{"formula": "Au2 Ba8 Ni1 Pd1", "sg": "P2/m", "xc": "r2SCAN", "volume [Å³ per atom]": 46.2}
{"formula": "Co2 Ir9 Ru1", "sg": "P4/mmm", "case": "193Ir Mössbauer spectroscopy", "xc": "r2SCAN", "mean isomer shift against Ir metal [mm/s]": 0.42}
{"formula": "MgCu2GeTe4", "sg": "I-42m", "case": "+1.5% biaxial strain in the (001) plane", "xc": "r2SCAN", "lowest optical phonon at the zone centre (negative if imaginary) [cm⁻¹]": 50.50}
{"formula": "Br6 Cs2 Mn1 Pb1", "sg": "P-3m1", "xc": "r2SCANh", "net magnetic moment [μB per atom]": 0.50}
{"formula": "K3AgBr3I", "sg": "Cm", "xc": "r2SCAN", "lowest optical phonon at the zone centre (negative if imaginary) [cm⁻¹]": 34.25, "mean electronic relative permittivity": 2.854, "long-wavelength refractive index (mean over directions)": 1.689}
{"formula": "Bi1 O8 Sr6", "sg": "Fm-3m", "xc": "r2SCAN", "remark": "the magnetic order is undecided", "largest atomic moment [μB]": 0.08, "magnetisation [T]": 0.03, "size of the spin polarisation at Fermi level [%]": 49}
{"formula": "Au8 Mg2 Sb1", "sg": "C2/m", "xc": "r2SCAN", "states at the Fermi level per eV per atom of its element (Au 5d)": 0.074, "states at the Fermi level per eV per atom of its element (Sb 5s)": 0.049, "states at the Fermi level per eV per atom of its element (Sb 5p)": 0.66}
{"formula": "Nb3 Pt1 V8", "sg": "R3m", "xc": "r2SCAN", "states at the Fermi level [per eV per atom]": 0.93}
{"formula": "La2 O6 S1", "sg": "C2/c", "case": "point defect O_{i}", "xc": "r2SCAN with HSE06 band edges", "unpaired electrons (charge +2)": 0.00, "unpaired electrons (charge +1)": 1, "unpaired electrons (charge 0)": 0.00, "unpaired electrons (charge -1)": 1, "unpaired electrons (charge -2)": 0.00}
{"formula": "Au4 Mg1 Sc5", "sg": "P4/mmm", "xc": "r2SCAN", "remark": "metallic, and in good metals electrons carry most of the heat", "bulk over shear modulus": 2.35, "longitudinal sound speed [km/s]": 4.01, "transverse sound speed [km/s]": 2.09, "mean sound speed [km/s]": 2.34, "Debye temperature [K]": 256, "minimum lattice thermal conductivity [W/(m K)]": 0.62}
{"formula": "α-FeP4", "case": "point defect N_{P}, Wyckoff position 4e at (0.35, 0.11, 0.15)", "xc": "r2SCAN with HSE06 band edges", "emission width at 300 K (electron capture at charge +1) [eV]": 0.37}
{"formula": "α-Ga4GeO8", "sg": "C2/m", "case": "point defect Ge_{Ga}, 4i position, fractional coordinates 0.46, 0, 0.28", "xc": "r2SCAN with HSE06 band edges", "transition level above valence band (+1/-1) [eV]": 3.82}
{"formula": "tetragonal BiOCl", "sg": "P4/nmm", "case": "Cl vacancy", "xc": "r2SCAN+rVV10 with HSE06 band edges", "remark": "further charges may be stable", "transition level above valence band (+1/0) [eV]": 3.31, "transition level below conduction band (+1/0) [eV]": 0.27, "transition level above valence band (0/-1) [eV]": 3.38, "transition level below conduction band (0/-1) [eV]": 0.20}
{"formula": "Bi1 Cl4 Fe1", "sg": "C2/m", "xc": "r2SCAN", "shear modulus [GPa]": 6, "Young's modulus [GPa]": 15}
{"formula": "P4/mmm CoPt(001) on Pm-3m ScPd3(100)", "xc": "r2SCAN+rVV10", "work of separation [J/m²]": 4.59, "shortest distance across [Å]": 2.81, "contact potential [eV]": 1.11}
{"formula": "Al1 O3 Y1", "sg": "Imma", "xc": "r2SCAN", "formation energy [eV per atom]": -3.61, "observed": "Al1 O3 Y1 (perovskite, Pnma): formation enthalpy = -1813.4 kJ/mol (298 K)"}
{"formula": "Al1 H3 N1 O7 P1 S1 (01-11) surface", "sg": "P3", "xc": "r2SCAN+rVV10", "remark": "may be polar", "surface energy [J/m²]": 1.81}
{"formula": "Al2 Ir1 O6 (0001) surface", "sg": "P-31m", "xc": "r2SCAN", "surface ionization energy [eV]": 8.24}
{"formula": "ordered Hf0.25Zr0.75O2", "sg": "I-42m", "xc": "PBE0", "volume [Å³ per atom]": 11.1}
{"formula": "Ag1 Cr2 O8 Y1", "sg": "I-4", "xc": "HSE06", "calculated least direct gap [eV]": 2.67, "calculated band gap with spin-orbit coupling [eV]": 2.39}
{"formula": "LiCaAs", "sg": "Pnma", "xc": "optB86b-vdW", "calculated band gap [eV]": 1.17}
{"formula": "Ni3 Sr2", "sg": "P-3m1", "xc": "PBEsol", "lowest optical phonon at the zone centre (negative if imaginary) [cm⁻¹]": 49.78}
{"formula": "Cu2 Hg1 S2 Si1 Te2", "sg": "C2", "case": "free carriers (electrons)", "xc": "r2SCAN+SOC", "remark": "The undoped crystal's own electrons and holes change the coefficient by 10 μV/K or more up to 10¹⁸ per cm³ at 600 K and up to 10¹⁹ at 900 K, and the second set's often at heavier doping and lower temperature too. Those values hang on the gap, and on giving electrons and holes the same relaxation time. r2SCAN usually makes a gap too narrow. HSE06 gives these bands a gap of 0.96 eV", "Seebeck coefficient at 900 K (doping 1e+18 per cm³) [μV/K]": -190, "Seebeck coefficient at 900 K (doping 1e+19 per cm³) [μV/K]": -272, "Seebeck coefficient at 900 K (doping 1e+20 per cm³) [μV/K]": -172}
{"formula": "Cl3 Cr1 Cs1", "sg": "C2/c", "xc": "r2SCAN+U+rVV10", "elastic constant (C11) [GPa]": 35.8, "elastic constant (C12) [GPa]": 13.5, "elastic constant (C13) [GPa]": 8.1, "elastic constant (C22) [GPa]": 37.5, "elastic constant (C23) [GPa]": 7.9, "elastic constant (C33) [GPa]": 43.4}
{"formula": "amorphous Hf44Y31Al25 oxide", "xc": "r2SCAN+rVV10", "remark": "a learned potential made the glass", "electronic dielectric constant": 3.85, "static dielectric constant": 16.5}
{"formula": "Np1 O6 Pt1 Sr1", "sg": "P-31c", "xc": "HSE06", "calculated least direct gap [eV]": 2.98}
{"formula": "Fe4 O15 Sr5 W1", "sg": "C2/m", "xc": "r2SCAN+SOC", "spin magnetisation [T]": 0.31}
{"formula": "F12 Mn3 Na1 Rb2", "sg": "P-1", "xc": "r2SCAN+U", "energy above hull [meV/atom]": 0.0, "density [g/cm³]": 3.61}
{"formula": "Br3 Ir1", "sg": "C2/m", "case": "300 K", "xc": "r2SCAN+rVV10", "median speed (heat carriers along the worst direction) [km/s]": 1.0, "median lifetime (heat carriers along the worst direction) [ps]": 41}
{"formula": "Au4 Ba3 In2 Zn2", "sg": "P-3m1", "xc": "r2SCAN", "calculated band gap with spin-orbit coupling [eV]": 0.00}
{"formula": "Mo1 O1", "sg": "P-1", "case": "ISPIN = 1", "xc": "r2SCAN", "formation energy [eV per atom]": -1.49}
{"formula": "Y3P2Bi", "sg": "P-3m1", "xc": "r2SCAN", "lattice constant a [Å]": 4.120, "lattice constant c [Å]": 20.78, "density [g/cm³]": 5.844, "mean distance to the nearest neighbour [Å]": 2.892, "shortest distance from P to its first shell of neighbours [Å]": 2.831, "longest distance from P to its first shell of neighbours [Å]": 2.890}